DFT-r2SCAN gives intermetallic Mg₃Ni₂In₇ (space group #65) a single-crystal elastic constant C11 of 108 GPa, a single-crystal elastic constant C12 of 41.4 GPa, a single-crystal elastic constant C13 of 38.3 GPa, a single-crystal elastic constant C22 of 77.9 GPa, a single-crystal elastic constant C23 of 45.5 GPa and a single-crystal elastic constant C33 of 100 GPa. SevenNet-0 (machine-learned potential) gives intermetallic Nb₅Mo₃ (space group #65) a lowest zone-center optical phonon frequency (negative if imaginary) of 71.01 1/cm. r2SCAN+rVV10 predicts that the rubidium cerium manganese selenide RbCeMnSe₃ (space group #63) has an E_hull of 15 meV/atom, a cohesive energy per atom of 4.44 eV atom⁻¹ and a D_calc of 4.70 g/cm³. r2SCAN+rVV10 gives TlCrF6 (space group R-3) (-0.75% biaxial strain in the (0001) plane) a max. atomic spin moment m_s of 2.526 Bohr magnetons, an orbital moment of the most magnetic element of -0.028 Bohr magnetons, an E(ε) − E(0) of 0.240 meV/atom and an average in-plane stress (σ_xx + σ_yy)/2 (tensile > 0) of -0.408 GPa. DFT-r2SCAN gives intermetallic LaHg₂Cd (space group #225) a ratio of absorption cross-section to particle volume for a small sphere suspended in water at wavelengths of 400 to 700 nm of 22 μm²/μm³ and a ratio of absorption cross-section to particle volume for a small sphere suspended in water at wavelengths of 700 to 1350 nm of 3.2 μm²/μm³. PET-OMat-S (machine-learned potential) gives GaIn₃S₄Te₂ (space group #8) (at 3 gigapascals) a V/N of 27.2 Å^3/atom. DFT-r2SCAN predicts that the terbium indium sulfide Tb₃InS₆ (space group #58) has a Tb 5d orbital occupancy per atom of 1.8, an In 5s orbital occupancy per atom of 0.9, a barycentre of the filled part of the In 5s band referenced to the valence band edge E_v of -6.25 eV, an In 5p orbital occupancy per atom of 1.6, a S 3p orbital occupancy per atom of 4.7 and a barycentre of the filled part of the S 3p band referenced to the valence band edge E_v of -2.28 eV. DFT-r2SCAN gives Tl2PbMo2O8 (space group R-3m) an EFG tensor eigenvalue V_zz for Tl of -13.0 ×10²¹ V/m², a η of the EFG at Tl of 0.00, an EFG tensor eigenvalue V_zz for Pb of -18.2 ×10²¹ V/m², a η of the EFG at Pb of 0.00, an EFG tensor eigenvalue V_zz for Mo of 3.83 ×10²¹ V/m² and a η of the EFG at Mo of 0.00. DFT-r2SCAN predicts that the thulium lead carbide Tm₃PbC (space group #221) has a Tm 5d orbital occupancy per atom of 2.0, a Pb 6s orbital occupancy per atom of 1.4, a barycentre of the filled part of the Pb 6s band referenced to the Fermi energy of -9.48 eV, a Pb 6p orbital occupancy per atom of 3.1, a barycentre of the filled part of the Pb 6p band referenced to the Fermi energy of -2.81 eV and a C 2p orbital occupancy per atom of 3.4. r2SCAN+rVV10 predicts that intermetallic GdPdBi (space group #216) (at 300 kelvin) has a 50% quantile of the κ_L-weighted phonon frequency distribution of 55 1/cm and a 90% quantile of the κ_L-weighted phonon frequency distribution of 110 1/cm. r2SCAN+rVV10 gives hexagonal Hf(0001) on top of tetragonal WO₃(001) (remark: this method failed a lab check: work of separation) a work of separation W_sep of 3.32 J m-2. DFT-r2SCAN predicts that intermetallic CuZn₅ (space group #8) has a single-crystal elastic constant C44 of 56.8 GPa, a single-crystal elastic constant C55 of 62.0 GPa, a single-crystal elastic constant C66 of 65.9 GPa, a single-crystal elastic constant C15 of -4.7 GPa, a single-crystal elastic constant C25 of -1.2 GPa and a single-crystal elastic constant C35 of -13.2 GPa.